Simulation summary

crystal; symmetry; case; method; remark; result
rhombohedral AsClSr2; No. 166; +1% equibiaxial strain in (0001); GGA-PBEsol; without LO-TO splitting; top optical phonon 161 cm-1
tetragonal AgBa2Ga3Zn4; No. 115; -; r²SCAN; -; "elastic constant (C11) 98.2 GPa; elastic constant (C12) 18.0 GPa; elastic constant (C13) 41.6 GPa; elastic constant (C33) 75.2 GPa; elastic constant (C44) 33.2 GPa; elastic constant (C66) 18.4 GPa"
orthorhombic AgAu2Ca2In3Y; No. 38; -; r²SCAN; -; "states at the Fermi level per eV per atom of its element (Ca 3d) 0.57; states at the Fermi level per eV per atom of its element (Y 4d) 1.10; states at the Fermi level per eV per atom of its element (Ag 4d) 0.057; states at the Fermi level per eV per atom of its element (Au 5d) 0.066; states at the Fermi level per eV per atom of its element (In 5s) 0.050; states at the Fermi level per eV per atom of its element (In 5p) 0.64"
monoclinic BIN2Sr2; No. 11; -; r²SCAN; -; "mean phonon frequency (Sr) 122 cm-1; mean phonon frequency (B) 763 cm-1; mean phonon frequency (N) 511 cm-1; mean phonon frequency (I) 64 cm-1"
SrPtSn; P-62m; -; r²SCAN; -; "interband ε2 (3 eV) 12; interband ε2 (5 eV) 7.0"
monoclinic C3Ta2Ti2; No. 12; (201) surface, Ti termination above C; r²SCAN; -; tensile surface stress averaged over directions 2.3 N/m
monoclinic MnNiO6Y2; No. 14; at a temperature of 600 K; r2SCAN+U; -; "lattice thermal conductivity within one 100 nm grain (a) 2.9 W/(m K); lattice thermal conductivity within one 100 nm grain (b) 2.9 W/(m K); lattice thermal conductivity within one 100 nm grain (c) 3.1 W/(m K)"
orthorhombic Se4Sr2U; No. 55; -; r2SCAN+rVV10; -; volume 30.0 Å³/atom
RbGaTe2; C2/m; -; r2SCAN+rVV10; -; net moment 0.00 μB/atom
FeNb3S6; P6322; -; r²SCAN; -; "plasma frequency 1.47 eV; rms Fermi velocity 1.71 ×10⁵ m/s; resistivity times mean free path 42.9 ×10⁻¹⁶ Ω m²; lowest plasma frequency 0.81 eV; highest plasma frequency 1.71 eV; resistivity times mean free path along best axis 31.8 ×10⁻¹⁶ Ω m²"
Ta2WSnS8; P1; P substituting for S (site 4 of 8), 1 in 16; HSE; -; density of states within about 0.4 eV of the Fermi level 0.213 states/eV per atom
triclinic Li5Ni3O10Sn2; No. 2; -; r2SCAN+U shifted to the HSE06 gap; -; "onset of direct absorption at 10 per μm 1.56 eV; efficiency of an ideal solar cell 0.5 μm thick by direct absorption 27.8 %"